{"formula": "NaMgBN2", "sg": "I-4m2", "xc": "DFT-PBEsol", "conventional cell volume [Å³]": 148.0, "number of formula units Z": 2}
{"formula": "tetragonal Hf3Zn2In", "sg": "P4/mmm", "xc": "PET-OMat-S (machine-learned potential)", "conventional cell volume (Z = 1) [Å³]": 115.7, "volume per atom [Å³]": 19.28}
{"formula": "monoclinic NiBO3", "sg": "C2/c", "xc": "r2SCAN+rVV10", "conventional cell volume (Z = 8) [Å³]": 307.2, "volume per atom [Å³]": 7.680}
{"formula": "trigonal Sc3TeCl7", "sg": "P3m1", "xc": "r2SCAN+rVV10", "conventional cell volume (Z = 1) [Å³]": 303.6}
{"formula": "monoclinic Ca3Ga2P4", "sg": "C2/c", "xc": "DFT-r2SCAN", "conventional cell volume (36 atoms) [Å³]": 802.1}
{"formula": "MgZr5", "sg": "Cm", "xc": "DFT-r2SCAN", "conventional cell volume (Z = 2) [Å³]": 277.6}
{"formula": "B19 TiPd", "sg": "Pmma", "xc": "OFR2", "conventional cell volume (4 atoms) [Å³]": 60.77}
{"formula": "orthorhombic CrWSi4", "sg": "F222", "xc": "DFT-r2SCAN", "conventional cell volume (24 atoms) [Å³]": 301.9, "volume per atom [Å³]": 12.58}